r²SCAN gives the HfO2–Ir3Ba interface (remark: a learned potential made the glass) a work function of the parted electrode of 2.37 eV and a unrelaxed work of separation of 2.14 J/m².

r²SCAN predicts that the HfO2–WZr interface (remark: a learned potential made the glass) has a work function of the parted electrode of 3.35 eV and a unrelaxed work of separation of 3.03 J/m².

r²SCAN gives the ZrO2–crystalline AuCu interface (remark: a learned potential made the glass) a work function of the parted electrode of 4.887 eV and a unrelaxed work of separation of 0.911 J/m².

r²SCAN gives crystalline HfLu on amorphous ZrO2 with 4.5 O/nm² between them (remark: a learned potential made the glass) a work function of the parted electrode of 3.464 eV and a unrelaxed work of separation of 4.895 J/m².